Simulation summary

ordered Ba0.5Ca0.5Te (P4/mmm, No. 123)
functional: AFQMC
cohesive energy: 4.028 eV/atom

RbTl2ClF2 (P21/m, No. 11)
functional: r2SCAN+SOC
spin splitting of the valence band: 0.00 meV
valence-band spin-splitting coefficient α: 0.00 eV Å
conduction-band spin splitting: 0.00 meV
spin-splitting coefficient αCB: 0.00 eV Å

glassy Si0.21Sb0.13Te0.66
functional: r2SCAN+rVV10
remark: a learned potential made the glass
density d: 4.92 g/cc

Ag2P3 (C2/m, No. 12), H at an interstitial site, defect formation energy minimized over growth conditions
functional: r2SCAN with HSE06 band edges
charge-state +1 formation energy (EF at the VB maximum): 0.70 eV
charge-state 0 formation energy (EF at the VB maximum): 1.70 eV
charge-state -1 formation energy (EF at the VB maximum): 2.92 eV

TiAg2 (P4/nmm)
functional: r2SCAN
(ρλ)_c: 10.09 10⁻¹⁶ Ω m²

MnCo2Sn (Fm-3m), +3% uniaxial strain along [110], other dimensions held
functional: PBEsol
average distance from each atom to its closest neighbor: 2.551 Å
shortest Mn–X distance (X in the first shell): 2.548 Å
maximum first-shell Mn–neighbour separation r_max: 2.613 Å

RhZn2Al6 (P-62m, No. 189)
functional: r2SCAN
volume: 15.3 Å³/atom

CeMgN2 (Pnma)
functional: r2SCAN shifted to the HSE06 gap
calculated onset–gap separation (E_onset − E_gap): 0.12 eV
lowest photon energy with direct absorption coefficient α_dir ≥ 10 μm⁻¹: 1.95 eV
direct absorption coefficient at 589 nm: 20 per μm
ideal PCE at 0.5 μm absorber thickness (direct transitions only): 27.9 %